DFT results

LaNi2Ga (P63/mmc, #194) / r2SCAN / unit cell volume (8 atoms) 145.7 Å³
VNbC2 (P4/mmm, #123) / PBE+rVV10L / unit cell volume 41.29 Å³ / number of atoms in the cell 4
CaHgO2 (R-3m, #166) / r2SCAN / unit cell volume (hexagonal axes) 206.8 Å³ / number of formula units Z 3
Mn6AlGe (C2/m) / r2SCAN / unit cell volume (16 atoms) 225.3 Å³
Ca5YWO5NF6 (P1, #1) / r2SCAN+rVV10 / unit cell volume 259.5 Å³ / number of formula units Z 1
Ga6S2OSe6 (Imm2, #44) / PBEsol / unit cell volume 694.1 Å³ / number of atoms in the cell 30 / volume per atom 23.14 Å³
LiICl2 (P63/mmc) / PBEsol / unit cell volume 210.9 Å³ / number of atoms in the cell 8
Tl2ScS2Cl (P21/m) / r2SCAN / unit cell volume (Z = 2) 313.2 Å³ / volume per atom 26.10 Å³
Fe3CoPtNi (Amm2) / EAM (force field) / unit cell volume (Z = 2) 139.3 Å³
HfZr2Pt3Zn3 (Amm2) / PET-OMat-S (machine-learned potential) / unit cell volume (Z = 2) 315.9 Å³ / volume per atom 17.55 Å³
CdZnSe2 (P3m1, #156) / PBE / unit cell volume 106.6 Å³ / number of formula units Z 1
Ca4ThIr (I4/m, #87) / r2SCAN / unit cell volume 439.2 Å³ / number of atoms in the cell 12
Bi2Te2Se (Cm, #8) / optB86b-vdW / unit cell volume (Z = 4) 665.0 Å³
Cs2HgFBr3 (Immm, #71) / r2SCAN / unit cell volume 487.7 Å³ / number of formula units Z 2
KSrCO3F (P-6m2, #187) / CHGNet 0.3.0 (machine-learned potential) / unit cell volume 116.4 Å³ / number of atoms in the cell 7
HfTiTa8Mo2 (P-1) / PET-MAD-S 1.6 (machine-learned potential) / unit cell volume 215.2 Å³ / number of formula units Z 1
Ru3PtGeSi3 (P4mm, #99) / PBEsol / unit cell volume (Z = 1) 104.6 Å³
BaWN3 (P21/c) / r2SCAN / unit cell volume (Z = 4) 335.6 Å³
V3Mn (P4/mmm, #123) / LDA / unit cell volume (Z = 1) 47.21 Å³
InGaTe5 (I-4, #82) / r2SCAN+rVV10 / unit cell volume 461.2 Å³ / number of atoms in the cell 14
UFe4C4 (I4/m, #87) / PBEsol / unit cell volume 175.6 Å³ / number of formula units Z 2
FeCoPt (I4mm) / PBE / unit cell volume 78.24 Å³ / number of atoms in the cell 6
gallium ferrite (C2/m, #12) / HSE06 / unit cell volume 217.8 Å³ / number of formula units Z 4 / volume per atom 10.89 Å³
B4AsP3 (P3m1, #156) / r2SCAN+rVV10 / unit cell volume 193.9 Å³ / number of atoms in the cell 16